Computed values

Nb<sub>2</sub>MgBa<sub>3</sub>O<sub>9</sub> (P-3m1) by r2SCAN+rVV10 -> atomization energy per atom 6.47 eV atom⁻¹
CaMg2 (P63/mmc) by r²SCAN -> atomization energy per atom 1.97 eV atom⁻¹
Y-SnCsI<sub>3</sub> by r2SCAN+rVV10 -> atomization energy per atom 2.79 eV atom⁻¹
green phase CuY<sub>2</sub>BaO<sub>5</sub> by r2SCAN+rVV10 -> atomization energy per atom 6.31 eV atom⁻¹
CsCl-type IrZr by r2SCAN+rVV10 -> atomization energy per atom 7.62 eV atom⁻¹
AlB2-type NbB<sub>2</sub> by r²SCAN -> atomization energy per atom 7.00 eV atom⁻¹ [experimental value: cohesive energy 7.05 eV per atom (hexagonal, atomization energy from thermochemical data at 298 K)]